With PBEsol, we obtain for ScGaAlN₃ [P3m1, no. 156] an elastic constant C13 of 93.96 GPa, an elastic constant C33 of 504.9 GPa, an elastic constant C44 of 118.4 GPa, a Poisson's ratio (Hill average) of 0.244, a longitudinal speed of sound in a polycrystal of 8.947 km/s and a transverse speed of sound in a polycrystal of 5.203 km/s.
With r2SCAN, we obtain for Sr2BiI [R-3m] an elastic constant C13 of 13.76 GPa, an elastic constant C33 of 30.99 GPa, an elastic constant C44 of 13.32 GPa, a Poisson's ratio (Hill average) of 0.249, a longitudinal speed of sound in a polycrystal of 2.811 km/s and a transverse speed of sound in a polycrystal of 1.624 km/s.
With HSE06, we obtain for MoNiCu₂ [P4mm, no. 99] an elastic constant C13 of 135.2 GPa, an elastic constant C33 of 235.2 GPa, an elastic constant C44 of 103.6 GPa, a Poisson's ratio (Hill average) of 0.321, a longitudinal speed of sound in a polycrystal of 5.449 km/s and a transverse speed of sound in a polycrystal of 2.796 km/s.
With PBEsol, we obtain for Hf₂CoIr₂NiAl₂ [P4̄m2, no. 115] an elastic constant C13 of 176.9 GPa, an elastic constant C33 of 253.7 GPa, an elastic constant C44 of 96.75 GPa, a largest spin moment on one atom of 1.020 μB, a Poisson's ratio (Hill average) of 0.352 and a longitudinal speed of sound in a polycrystal of 4.753 km/s.
With HSE06, we obtain for SnPAsO6 [P312] an elastic constant C13 of 66.35 GPa, an elastic constant C33 of 186.7 GPa, an elastic constant C44 of 38.93 GPa, a Poisson's ratio (Hill average) of 0.300, a longitudinal speed of sound in a polycrystal of 6.778 km/s and a transverse speed of sound in a polycrystal of 3.625 km/s.
Calculations on Sr3CaS4 [P4/mmm] with PBEsol yield an elastic constant C13 of 19.60 GPa, an elastic constant C33 of 126.3 GPa, an elastic constant C44 of 27.25 GPa, a Poisson's ratio (Hill average) of 0.233, a longitudinal speed of sound in a polycrystal of 5.430 km/s and a transverse speed of sound in a polycrystal of 3.203 km/s.
With PBEsol, we obtain for CaCdO₂ [R3̄m, no. 166] an elastic constant C13 of 85.20 GPa, an elastic constant C33 of 197.3 GPa, an elastic constant C44 of 49.80 GPa, a Poisson's ratio (Hill average) of 0.309, a longitudinal speed of sound in a polycrystal of 5.914 km/s and a transverse speed of sound in a polycrystal of 3.111 km/s.
Calculations on PtPd₂ [I4/mmm, no. 139] with PBEsol yield an elastic constant C13 of 205.8 GPa, an elastic constant C33 of 277.6 GPa, an elastic constant C44 of 80.26 GPa, a Poisson's ratio (Hill average) of 0.378, a longitudinal speed of sound in a polycrystal of 4.521 km/s and a transverse speed of sound in a polycrystal of 2.001 km/s.
With PBEsol, we obtain for hexagonal close-packed K an elastic constant C13 of 1.71 GPa, an elastic constant C33 of 7.39 GPa, an elastic constant C44 of 1.07 GPa, a Poisson's ratio (Hill average) of 0.334, a longitudinal speed of sound in a polycrystal of 2.475 km/s and a transverse speed of sound in a polycrystal of 1.237 km/s. In experiments on K (Im-3m), the transverse speed of sound is 1230 m/s (at 12 MHz). In experiments on K (bcc, Im-3m), the Poisson's ratio is 0.35 (polycrystal, derived from measured elastic moduli) and the longitudinal speed of sound is 2600 m/s, or 2.6 km/s (293 K).
Calculations on CoPt2Cu [P4/mmm] with HSE06 yield an elastic constant C13 of 160.5 GPa, an elastic constant C33 of 216.2 GPa, an elastic constant C44 of 85.46 GPa, a largest spin moment on one atom of 2.506 μB, a Poisson's ratio (Hill average) of 0.343 and a longitudinal speed of sound in a polycrystal of 4.215 km/s.
Calculations on Yb2O2S [P-3m1] (at 3 GPa) with HSE06 yield an elastic constant C13 of 94.82 GPa, an elastic constant C33 of 248.2 GPa, an elastic constant C44 of 98.08 GPa, a Poisson's ratio (Hill average) of 0.270, a longitudinal speed of sound in a polycrystal of 5.378 km/s and a transverse speed of sound in a polycrystal of 3.019 km/s.
Calculations on Ba₂Mg₂P₂O [P6₃/mmc, no. 194] with PBEsol yield an elastic constant C13 of 29.66 GPa, an elastic constant C33 of 88.84 GPa, an elastic constant C44 of 43.01 GPa, a Poisson's ratio (Hill average) of 0.258, a longitudinal speed of sound in a polycrystal of 4.971 km/s and a transverse speed of sound in a polycrystal of 2.838 km/s.
Calculations on Ca₂IrH₅ [I4mm, no. 107] with PBEsol yield an elastic constant C13 of 27.32 GPa, an elastic constant C33 of 113.0 GPa, an elastic constant C44 of 36.41 GPa, a Poisson's ratio (Hill average) of 0.214, a longitudinal speed of sound in a polycrystal of 4.605 km/s and a transverse speed of sound in a polycrystal of 2.778 km/s.
With PBEsol, we obtain for TaMoAs₂ [P3̄m1, no. 164] an elastic constant C13 of 159.4 GPa, an elastic constant C33 of 383.4 GPa, an elastic constant C44 of 205.1 GPa, a Poisson's ratio (Hill average) of 0.239, a longitudinal speed of sound in a polycrystal of 5.722 km/s and a transverse speed of sound in a polycrystal of 3.349 km/s.
Calculations on CaAuAs [P6̄m2, no. 187] with LDA yield an elastic constant C13 of 28.95 GPa, an elastic constant C33 of 82.20 GPa, an elastic constant C44 of 24.66 GPa, a Poisson's ratio (Hill average) of 0.313, a longitudinal speed of sound in a polycrystal of 3.809 km/s and a transverse speed of sound in a polycrystal of 1.986 km/s.
Calculations on RuN₃O₃Cl [P6₃mc, no. 186] with rVV10 yield an elastic constant C13 of 8.72 GPa, an elastic constant C33 of 26.79 GPa, an elastic constant C44 of 1.86 GPa and a Poisson's ratio (Hill average) of 0.365.
Calculations on CrPt₃ [P6₃/mmc, no. 194] with r2SCAN yield an elastic constant C13 of 150.8 GPa, an elastic constant C33 of 321.6 GPa, an elastic constant C44 of 35.83 GPa, a largest spin moment on one atom of 3.248 μB, a Poisson's ratio (Hill average) of 0.357 and a longitudinal speed of sound in a polycrystal of 4.242 km/s. As measured, CrPt3 (Pm-3m) has an ordered moment of 2.22 μB (for Cr, 300 K, ordered alloy).
Calculations on BaIrPdO₆ [P312, no. 149] with PBEsol yield an elastic constant C13 of 63.51 GPa, an elastic constant C33 of 99.43 GPa, an elastic constant C44 of 33.85 GPa, a largest spin moment on one atom of 0.998 μB, a Poisson's ratio (Hill average) of 0.340 and a longitudinal speed of sound in a polycrystal of 4.578 km/s.
With r2SCAN, we obtain for Ga5As4Sb [I-4m2] an elastic constant C13 of 47.26 GPa, an elastic constant C33 of 109.6 GPa, an elastic constant C44 of 54.23 GPa, a Poisson's ratio (Hill average) of 0.236, a Vickers hardness (empirical estimate) of 6.578 GPa and a longitudinal speed of sound in a polycrystal of 4.854 km/s.
Calculations on TiIr₂In [P4/mmm, no. 123] with PBEsol yield an elastic constant C13 of 168.5 GPa, an elastic constant C33 of 295.8 GPa, an elastic constant C44 of 77.79 GPa, a Poisson's ratio (Hill average) of 0.327, a longitudinal speed of sound in a polycrystal of 4.683 km/s and a transverse speed of sound in a polycrystal of 2.375 km/s.